Simulation summary

formula  symmetry  method  result
Ag$_3$Cl$_4$F  Cc  r²SCAN+rVV10  electron mass (at 15° from the normal to the bc plane) 4.2 m_e; electron mass (along b) 15 m_e; electron mass (at 15° from c) 17 m_e
ZnCoTe3O8  C2  r²SCAN+U  electron mass (at 3° from a) 1.7 m_e; electron mass (along b) 4.8 m_e; electron mass (at 3° from the normal to the ab plane) 31 m_e
AgIn$_3$Se$_5$  P1  r²SCAN+rVV10  electron mass (at 17° from [1−1−1]) 0.14 m_e; electron mass (across that direction) 0.12 m_e
Tl$_2$SnBr$_6$  I4/m  r²SCAN+rVV10  electron mass (in the ab plane) 0.50 m_e; electron mass (along c) 0.48 m_e
TaP$_4$S$_6$Cl$_5$  P-1  r²SCAN+rVV10  electron mass (at 19° from [110]) 4.0 m_e; electron mass (at 20° from [1−10]) 8.2 m_e; electron mass (at 19° from [10−1]) 16 m_e
EuSi$_2$O$_2$N$_2$  P1  r2SCAN  electron mass (at 3° from c) 0.49 m_e; electron mass (at 17° from b) 0.64 m_e; electron mass (at 17° from the normal to the bc plane) 0.67 m_e
FeMoSbO6  P42nm  r²SCAN+U  electron mass (in the ab plane) 4.4 m_e; electron mass (along c) 45 m_e
AgAuAl$_2$O$_4$  P-6m2  r2SCAN  electron mass (in the ab plane) 1.2 m_e; electron mass (along c) 0.29 m_e